Computed values

| compound | space group | functional | result |
|---|---|---|---|
| La6ScMg5 | Cmmm | r²SCAN | resistivity times mean free path along worst axis 25.1 ×10⁻¹⁶ Ω m² |
| orthorhombic Ti3Mn4P4 | Immm | r²SCAN | resistivity times mean free path along worst axis 25.2 ×10⁻¹⁶ Ω m² |
| tetragonal VMnIr6 | P4/mmm | r²SCAN | resistivity times mean free path along worst axis 10.5 ×10⁻¹⁶ Ω m²; spin polarisation of current 10 % |
| hexagonal CaNi3Ge2 | P63/mmc | r²SCAN | resistivity times mean free path along worst axis 61.9 ×10⁻¹⁶ Ω m² |
| LaAg12 | I4/mmm | r²SCAN | resistivity times mean free path along worst axis 26.1 ×10⁻¹⁶ Ω m² |
| orthorhombic YV2Co10 | Immm | r²SCAN | resistivity times mean free path along worst axis 22.3 ×10⁻¹⁶ Ω m²; spin polarisation of current 24 % |
| Ti3Rh2Zn3 | P-62m | r²SCAN | resistivity times mean free path along worst axis 19.6 ×10⁻¹⁶ Ω m² |
| Ca2Zn7Al | P-4m2 | r²SCAN | resistivity times mean free path along worst axis 15.0 ×10⁻¹⁶ Ω m² |
| hexagonal PtVS2 | P63/mmc | r²SCAN | resistivity times mean free path along worst axis 79.5 ×10⁻¹⁶ Ω m² |
| tetragonal RhIr5 | P4/mmm | r²SCAN | resistivity times mean free path along worst axis 4.89 ×10⁻¹⁶ Ω m² |
| trigonal Zr4CSb2P | P-3m1 | r²SCAN | resistivity times mean free path along worst axis 21.5 ×10⁻¹⁶ Ω m² |
| tetragonal ScZr3Zn4 | P4/mmm | r²SCAN | resistivity times mean free path along worst axis 29.5 ×10⁻¹⁶ Ω m² |
| tetragonal Pt3Ge | I4/mcm | r²SCAN | resistivity times mean free path along worst axis 60.9 ×10⁻¹⁶ Ω m² |
| orthorhombic Cr3Pt5 | Cmmm | r²SCAN | resistivity times mean free path along worst axis 10.4 ×10⁻¹⁶ Ω m²; spin polarisation of current -1 % |
| ZrZn4 | Imma | r²SCAN | resistivity times mean free path along worst axis 19.0 ×10⁻¹⁶ Ω m² |
| orthorhombic SrScBi3 | Pbcm | r²SCAN+rVV10 | resistivity times mean free path along worst axis 710 ×10⁻¹⁶ Ω m² |